crystal; space group; theory; lightness in the CIE L*a*b* color space; CIELAB a* (+ red, − green); b* coordinate in CIELAB colour space; CIELAB chroma C*
Zr2TiPtN; P4/mmm; DFT (r2SCAN); 75; 0.00; 2; 2
La5Se5S2; C2/m; r2SCAN+rVV10; 53; 0.00; -5; 5
Sr2Ni5Ge4; C2/m; DFT (r2SCAN); 76; -2; 13; 13
CuPSe2; Pnma; DFT (r2SCAN); 62; 5; 2; 5
LaPt3Si2; C2/m; DFT (r2SCAN); 77; -1; 11; 11
ZrMoN2; Pnma; DFT (r2SCAN); 72; -4; 0.00; 4
V5CrFe2; I4/mmm; DFT (r2SCAN); 80; -1; -1; 1
Au3Ga2Al; Pmmn; DFT (r2SCAN); 86; -1; -2; 2
IrZn2; Cmcm; DFT (r2SCAN); 78; 1; 6; 6
Sr3Cu4Al2; C2/m; DFT (r2SCAN); 85; -2; 6; 6
Mg2IrGa3; P63/mmc; DFT (r2SCAN); 76; 0.00; 0.00; 0.00
MnPd7Sb2; I4/mmm; DFT (r2SCAN); 81; 0.00; 3; 3
V2FeB2; Immm; DFT (r2SCAN); 78; 1; 2; 3
Ag2GaS3; Imm2; DFT (r2SCAN); 39; 3; -13; 14
Ni2RuIr; Cm; DFT (r2SCAN); 90; 0.00; 3; 3
TlLaO; P4/nmm; DFT (r2SCAN); 82; -4; 3; 4
Pd15Zn4Sb; P4/mmm; DFT (r2SCAN); 83; -1; 1; 1
NaYPd6O8; Pm-3; DFT (r2SCAN); 64; 11; 0.00; 11
Mg2RhSi3; P63/mmc; DFT (r2SCAN); 82; -5; -2; 5
CoTeS; P3m1; r2SCAN+rVV10; 78; -6; 5; 7
Zr2TiInN; P4/mmm; DFT (r2SCAN); 77; 1; -4; 4
Tl2BiSbS4; Imma; r2SCAN+rVV10; 75; 1; -7; 7
La2GaAl2; C2/m; DFT (r2SCAN); 77; 0.00; -1; 1
Ca2Au4InAl3; P-4m2; DFT (r2SCAN); 87; -5; 3; 6